DFT results

tetragonal silver zinc gallium oxide (AgZn2GaO4) [I-42m], (110)-oriented surface, terminated by O over 2 Zn, from the bulk band edges; r2SCAN; surface electron affinity 5.62 eV
orthorhombic HgCu2GeS2Te2 [Fmm2], +1.6% biaxial (010) strain at constant perpendicular cell length; PBEsol; lowest optical phonon at the zone centre (negative if imaginary) 23.97 cm⁻¹
amorphous Ge8Te20Se72; r²SCAN+rVV10 (remark: a learned potential made the glass; this method failed its lab check; its conductivities tend to be low); Allen-Feldman thermal conductivity at 300 K 0.132 W/(m K); thermal diffusivity at 300 K 0.106 mm²/s
AgCu2AsTe4 [I-42m], (103) surface; r²SCAN+rVV10; work function 5.09 eV